[r²SCAN] wurtzite InSb, -4.5% biaxial strain parallel to (0001), zero out-of-plane strain: lowest optical-branch frequency at the BZ center (negative for an imaginary mode) = 23.86 cm-1
[PET-MAD-S 1.6 (machine-learned potential)] LiZrCu4 [F-43m], +4.5% shear strain between [110] and [001]: E_strained − E_unstrained = 5.521 meV/atom, tangential stress = 2.906 GPa
[r²SCAN] Ga₂Sr₃P₄ [C2/c, #15], (110) surface plane, outermost layer GaP, subsurface Sr: direction-averaged surface stress (tensile positive) = 0.9 N/m
[r²SCAN+U] SnMn₂O₄ [Imma, #74], calculated at 600 K: lattice thermal conductivity along the a axis within a single 100 nm grain = 3.7 W/m·K, phonon thermal conductivity in the b direction inside one 100 nm grain = 5.1 W/m·K, intragranular κ_lat along the c axis (grain size 100 nm) = 3.6 W/m·K
[r²SCAN] AlRhGd [Pnma, #62]: incompressibility = 110 GPa
[PET-OMAD-S (machine-learned potential)] Ti2ZrMoN4 [P-6m2]: incompressibility = 268 GPa
[rVV10] Pt₃SnSe₈ [C2/m, #12], Pt-site Ga (site 1 of 2), 1 in every 6 substituted (remark: doubtful: it relaxed to a cell whose proportions differ from the given one's by over 8%): ΔE_sub = 0.13 eV
[r²SCAN + spin-orbit coupling] SnTe [Pnma, #62], conduction electrons (remark: The undoped crystal's own electrons and holes change the coefficient by 10 μV/K or more up to 10¹⁸ per cm³ at 300 K, up to 10¹⁹ at 600 K and up to 10¹⁹ at 900 K, and the second set's often at heavier doping and lower temperature too. Those values hang on the gap, and on giving electrons and holes the same relaxation time. r2SCAN usually makes a gap too narrow. HSE06 gives these bands a gap of 0.37 eV): thermopower S with 1e+18 carriers/cm³ at 600 K = -122 μV K⁻¹, thermopower S with 1e+19 carriers/cm³ at 600 K = -254 μV K⁻¹, thermopower S with 1e+20 carriers/cm³ at 600 K = -127 μV K⁻¹, thermopower S with 1e+21 carriers/cm³ at 600 K = -56 μV K⁻¹
[RPBE] CrAs [Pnma]: ΔE_f = -0.18 eV atom⁻¹
[r²SCAN with HSE06 band edges] SmRbO₂ [R3̄m, #166], O vacancy, in the growth regime where the defect forms most readily (remark: further charges may be stable): formation energy E_f of the defect with charge +2 for a Fermi level at the top of the valence band = -4.21 eV, formation energy E_f of the defect with charge +1 for a Fermi level at the top of the valence band = -1.52 eV, formation energy E_f of the defect with charge 0 for a Fermi level at the top of the valence band = 2.70 eV
[r²SCAN] TiZnBi₂O₆ [P4mm, #99]: ΔE(VB1–VB2) = 0.00 eV
[r²SCAN] Mg3Rh3In2 [Pmmm]: wavelength of the dip in R(λ) = 400 nm, R at the reflectance dip = 38 %
[r²SCAN] MoGe₂ [Pnma, #62]: S11 at 0 K = 3.82 1/TPa, S22 at 0 K = 3.90 1/TPa, S33 at 0 K = 3.09 1/TPa, S12 at 0 K = -1.00 1/TPa, S13 at 0 K = -0.66 1/TPa, S23 at 0 K = -0.77 1/TPa
[r²SCAN+rVV10] C₂₀H₁₇N₃ [P2₁, #4]: ΔE_f = 0.02 eV atom⁻¹
[r²SCAN] stannite-type FeCu₂GeSe₄: ΔE_f = -0.33 eV atom⁻¹
[SCAN] BaLa2SnO6 [R-3]: average volume per atom = 16.8 A^3/atom